Computed values

| formula | space group | theory | ω_p [eV] | square root of the mean-square Fermi velocity [×10⁵ m/s] | ρ_0 × λ [×10⁻¹⁶ Ω m²] | lowest Drude plasma frequency [eV] | largest principal plasma frequency [eV] | figure of merit ρλ along the optimal transport axis [×10⁻¹⁶ Ω m²] |
|---|---|---|---|---|---|---|---|---|
| Pt5GeSb | No. 123 | r²SCAN | 3.51 | 4.09 | 17.5 | 3.13 | 4.17 | 12.4 |
| Th2BiN2 | No. 139 | r²SCAN | 4.01 | 9.57 | 29.3 | 0.31 | 4.91 | 19.6 |
| ZrAl5 | Cmmm | r²SCAN | 5.32 | 5.76 | 10.9 | 4.43 | 6.04 | 8.84 |
| Al2ZnMg6 | No. 189 | r²SCAN | 6.60 | 8.81 | 10.6 | 5.97 | 7.72 | 8.30 |
| Bi2InPd9 | No. 123 | r²SCAN | 2.78 | 3.97 | 27.8 | 2.17 | 3.04 | 23.2 |
| Sn3Ag5 | No. 63 | r²SCAN | 5.09 | 7.37 | 15.2 | 4.92 | 5.30 | 14.5 |
| BiIrCa2N | No. 123 | r²SCAN | 5.47 | 7.19 | 12.8 | 3.61 | 7.99 | 6.13 |
| Bi5MnPr3 | No. 193 | r2SCAN+rVV10 | 3.34 | 5.85 | 31.3 | 2.21 | 4.88 | 17.1 |
| Al3Au2IrTiHf2 | No. 38 | r²SCAN | 2.71 | 3.19 | 24.3 | 2.02 | 3.70 | 12.6 |
| Al5GaAg | No. 123 | r²SCAN | 9.01 | 11.6 | 7.52 | 7.70 | 9.60 | 6.76 |
| PtLaCaSi3 | No. 69 | r²SCAN | 1.90 | 3.80 | 56.1 | 1.55 | 2.27 | 41.3 |
| EuNp(PO4)2 | P-1 | r2SCAN+U | 0.32 | 0.21 | 114 | 0.20 | 0.43 | 73.3 |